Computed values

Formula & Method & Remark & Result \\
\hline
orthorhombic LaFeO$_3$ (100)/cubic KCl (110) stack & r2SCAN+rVV10 & - & work of separation 0.496 J/m²; shortest distance across 2.68 Å; interface dipole 0.994 eV \\
cubic ZrRu (110)/rhombohedral KErS$_2$ (10$\bar{1}$4) stack, lattice match 2 & r2SCAN+rVV10 & this method failed a lab check: work of separation & work of separation 1.27 J/m² \\
I-43d Bi4Ge3O12(100) on P21/c TaON(100) & r2SCAN+rVV10 & - & work of separation 1.54 J/m²; shortest distance across 1.92 Å; interface dipole -0.90 eV \\
hexagonal Ti$_5$Si$_3$ (10$\bar{1}$0)/marcasite-type CuSe$_2$ (010) stack & r2SCAN+rVV10 & - & work of separation 3.66 J/m²; shortest distance across 2.36 Å; contact potential -1.44 eV \\
α-Ga (100)/cubic KCl (100) stack & r2SCAN+rVV10 & this method failed a lab check: work of separation & work of separation 0.262 J/m² \\
GaN (11$\bar{2}$0) (wurtzite type) covered by Rh (001) & r2SCAN+rVV10 & this method failed its lab check & work of separation 2.60 J/m²; work of adhesion (at most twice the metal's surface energy) 2.60 J/m²; contact angle 99 degrees \\
cubic CdS (110)/cubic SrZrO$_3$ (110) stack & r2SCAN+rVV10 & - & work of separation 1.14 J/m²; shortest distance across 2.18 Å; interface dipole 1.19 eV \\
R-3c Ga2O3(01-12) on P4/ncc Sr3SiO5(110) & r2SCAN+rVV10 & - & work of separation 1.56 J/m²; shortest distance across 1.83 Å; interface dipole 2.20 eV \\